Computed values

| Formula | Symmetry | Method | m*_DOS,h (HSE06) [m0] |
|---|---|---|---|
| tetragonal ordered Ge0.75Si0.25S2 | I-4 | HSE06 with spin-orbit coupling where it matters, at 300 K | 4.10 |
| tetragonal thallium fluoride | P4/nmm | HSE06 with spin-orbit coupling where it matters, at 300 K | 1.62 |